At the r2SCAN+rVV10 level, Rb₂MnPo₂S₆ [P6₃/mcm, hexagonal] shows a band centre from the valence band top (filled shells, S 3p) of -2.50 eV.

At the r2SCAN+rVV10 level, CsSbBr₆ [C2/m, monoclinic] shows a band centre from the valence band top (filled shells, Br 4p) of -1.41 eV.

At the r2SCAN+rVV10 level, HgInIBr₄ [C2/m, monoclinic] shows a band centre from the valence band top (filled shells, I 5p) of -1.03 eV, an electrons per atom (filled shells, Br 4p) of 5.4 and a band centre from the valence band top (filled shells, Br 4p) of -1.57 eV.

According to r2SCAN+rVV10, MgZnSnSe₄ [I4̄, tetragonal] has a band centre from the valence band top (filled shells, Se 4p) of -2.00 eV.

According to r2SCAN+rVV10, Hg5In2Se8 [I-4m2] has a band centre from the valence band top (filled shells, Se 4p) of -2.30 eV.

At the r2SCAN+rVV10 level, Cs2MnSiSe4 [Fddd] shows a band centre from the valence band top (filled shells, Se 4p) of -2.25 eV.

According to r2SCAN+rVV10, InRhCl₆ [C2, monoclinic] has a band centre from the valence band top (filled shells, Cl 3p) of -2.64 eV.

According to r2SCAN+rVV10, PtGeSe₃ [C2/m, monoclinic] has a band centre from the valence band top (filled shells, Se 4p) of -3.26 eV.

According to r2SCAN+rVV10, Rb₃Tl₂Br₅ [C2/m, monoclinic] has a band centre from the valence band top (filled shells, Br 4p) of -1.35 eV.

At the r2SCAN+rVV10 level, Rb₃Ge₂Br₇ [P2₁/c, monoclinic] shows a band centre from the valence band top (filled shells, Br 4p) of -1.96 eV.

According to r2SCAN meta-GGA, Na₃Cr₂NpSe₆ [C2/m, monoclinic] has a band centre from the valence band top (filled shells, Se 4p) of -3.06 eV.